Calculated properties

Co3S4 (space group Fd-3m, #227); DFT (r2SCAN); cohesive energy: 4.23 eV atom⁻¹
γ-CuI (space group F-43m); DFT (r2SCAN); cohesive energy: 2.77 eV atom⁻¹ [expt.: cohesive energy 2.66 eV per atom (heats of formation)]